r2SCAN gives LaCuZn3 (Cmcm) a density of states at the Fermi energy of 0.66 per eV per atom.
r2SCAN predicts that TaPtCu (Imm2) has a density of states at the Fermi energy of 0.41 per eV per atom.
r2SCAN predicts that Sc2ZnGa5 (Pbam) has a density of states at the Fermi energy of 0.30 per eV per atom.
r2SCAN gives Sr2Au6Al3 (R-3c) a density of states at the Fermi energy of 0.38 per eV per atom.
r²SCAN+U+rVV10 predicts that Tl4CrBr7 (C2/m) has a density of states at the Fermi energy of 0.16 per eV per atom.
r2SCAN gives La3ZrZn4 (P4/mmm) a density of states at the Fermi energy of 0.89 per eV per atom.
r2SCAN predicts that NdAu2Si2 (I4/mmm) has a density of states at the Fermi energy of 0.24 per eV per atom.
r2SCAN gives La3Rh2Ge3 (Cmcm) a density of states at the Fermi energy of 0.61 per eV per atom.
r2SCAN gives Ni3RuPt12 (P4/mmm) a density of states at the Fermi energy of 1.19 per eV per atom.
r2SCAN predicts that VNi2Pt2 (C2/m) has a density of states at the Fermi energy of 1.03 per eV per atom.
r2SCAN gives IrPt2Zn6 (C2/m) a density of states at the Fermi energy of 0.23 per eV per atom.
r2SCAN gives ErFe5P3 (Pnma) a density of states at the Fermi energy of 0.46 per eV per atom.
r2SCAN predicts that Ta4Ir (I4/m) has a density of states at the Fermi energy of 0.55 per eV per atom.
r2SCAN predicts that Hf2Ga (P63/mmc) has a density of states at the Fermi energy of 0.88 per eV per atom.
r2SCAN predicts that Ag7InF12 (R-3) has a density of states at the Fermi energy of 0.39 per eV per atom.
r2SCAN predicts that ThCr2Si2-type SmCo2P2 has a density of states at the Fermi energy of 0.39 per eV per atom.
r2SCAN predicts that WNi5Rh2 (C2/m) has a density of states at the Fermi energy of 0.94 per eV per atom.
r2SCAN gives VFeCoIr (Pmmm) a density of states at the Fermi energy of 0.73 per eV per atom.
r2SCAN gives MnCu2Au2 (C2/m) a density of states at the Fermi energy of 0.30 per eV per atom.
r2SCAN gives L21 MgNi2Sb a density of states at the Fermi energy of 0.39 per eV per atom.
r2SCAN gives Ba3BiRh2O9 (P-3m1) a density of states at the Fermi energy of 0.23 per eV per atom.
r2SCAN gives NbV2Ga3 (Cmmm) a density of states at the Fermi energy of 0.47 per eV per atom.
r2SCAN predicts that TiTaVIr (F-43m) has a density of states at the Fermi energy of 0.59 per eV per atom.
r2SCAN gives Pu2Ir3Zn (R-3m) a density of states at the Fermi energy of 1.24 per eV per atom.
r2SCAN predicts that VFe2Rh5 (Pbam) has a density of states at the Fermi energy of 0.46 per eV per atom.
r2SCAN predicts that La3NiZn (C2/m) has a density of states at the Fermi energy of 0.78 per eV per atom.
r2SCAN predicts that Sc4SnCBi (Cmcm) has a density of states at the Fermi energy of 0.71 per eV per atom.
r2SCAN gives Ag3SnF8 (C222) a density of states at the Fermi energy of 0.44 per eV per atom.
r2SCAN gives Ca4Ag5Ge3 (Cm) a density of states at the Fermi energy of 0.31 per eV per atom.
r2SCAN gives Li6UTi2N6 (P-31m) a density of states at the Fermi energy of 0.15 per eV per atom.
r2SCAN predicts that Chevrel-phase UMo6S8 has a density of states at the Fermi energy of 0.42 per eV per atom.
r2SCAN gives AlTi4Se8 (F-43m) a density of states at the Fermi energy of 0.18 per eV per atom.